AsGaO4 (I4_1/amd) | vdW-DF-cx | cell volume V: 260.2 Å³ | number of formula units Z: 4
Au6Ga3Nb2Ta (Cmmm) | HSE03 | cell volume V (Z = 2): 410.6 Å³
cubic NaNbO3 | CHGNet 0.3.0 (machine-learned potential) | cell volume V: 64.41 Å³ | number of atoms in the cell: 5 | volume per atom: 12.88 Å³
Rb2PbBr2I2 (I4/mmm) | PET-OMAD-S (machine-learned potential) | cell volume V: 623.7 Å³ | number of formula units Z: 2
AgCd2Pt (Pmmm) | r2SCAN meta-GGA | cell volume V (Z = 1): 71.32 Å³
PbZnSSe (P-6m2) | rev-vdW-DF2 | cell volume V (Z = 2): 236.5 Å³
ferroelectric orthorhombic O2Zr | DFT (PBEsol) | cell volume V: 134.6 Å³ | number of formula units Z: 4
As4LaPd4Sr (Cmmm) | DFT (PBEsol) | cell volume V (Z = 2): 384.2 Å³